Simulation summary

At the DFT (LDA) level, ordered Sn0.5Si0.5As (P3m1, #156) shows a unit cell volume of 99.12 Å³, a number of atoms in the cell of 4 and a volume per atom of 24.78 Å³.
According to DFT-r2SCAN, Ru4Ni5Pt (Amm2, #38) has a unit cell volume of 244.7 Å³ and a number of atoms in the cell of 20.
At the GFN1-xTB (tight binding) level, PbTe (P63/mmc) shows a unit cell volume (4 atoms) of 151.3 Å³.
At the DFT-PBEsol level, Cu3Sn (P63/mmc, #194) shows a unit cell volume (Z = 2) of 111.2 Å³.
According to DFT-HSE06, AlIrO4 (Cmmm, #65) has a unit cell volume of 117.2 Å³, a number of atoms in the cell of 12 and a volume per atom of 9.770 Å³.
At the DFT-r2SCAN level, NaBaPb3 (I4mm, #107) shows a unit cell volume of 353.0 Å³ and a number of formula units Z of 2.
According to DFT-r2SCAN, fcc Co has a unit cell volume of 43.36 Å³ and a number of atoms in the cell of 4.
According to HISS, SrLaIr4 (F-43m, #216) has a unit cell volume of 448.7 Å³ and a number of formula units Z of 4.
At the DFT-r2SCAN level, Y4GeSe2S (P2/m) shows a unit cell volume of 190.2 Å³ and a number of formula units Z of 1.
According to DFT-r2SCAN, CsKCd2As2 (P4mm, #99) has a unit cell volume (6 atoms) of 183.0 Å³.
At the DFT-r2SCAN level, TbCuGa2 (Cmcm, #63) shows a unit cell volume of 281.3 Å³ and a number of atoms in the cell of 16.
According to DFT-PBE, orthorhombic FeS2 has a unit cell volume of 82.41 Å³ and a number of atoms in the cell of 6.
According to MACE-MPA-0 (machine-learned potential), Ti4C3N (R-3m) has a unit cell volume (hexagonal axes, Z = 3) of 240.9 Å³.
At the PET-OMat-S (machine-learned potential) level, V3AuCu (I4mm) shows a unit cell volume of 139.9 Å³ and a number of atoms in the cell of 10.
At the DFT-PBEsol level, TiNbC2 (P4/mmm, #123) shows a unit cell volume (Z = 1) of 41.95 Å³.
According to DFT-r2SCAN, WAl5 (R32, #155) has a unit cell volume (hexagonal axes) of 272.1 Å³ and a number of atoms in the cell of 18.